Computed values

Q: What does r2SCAN give for Mg5NiAg (space group P4/mmm, no. 123)?
A: The CIELAB lightness L* is 88, the a* (CIELAB colour) is 0.00, the b* (CIELAB color) is -2 and the C*ab is 2.

Task: estimate the r2SCAN result for Mg2Rh4AlSn (space group P4/mmm, no. 123).
Answer: Rh 4d projected DOS at the Fermi level (states/eV per Rh atom) 0.26, Al 3p projected DOS at the Fermi level (states/eV per Al atom) 0.12, Sn 5s projected DOS at the Fermi level (states/eV per Sn atom) 0.025 and Sn 5p projected DOS at the Fermi level (states/eV per Sn atom) 0.14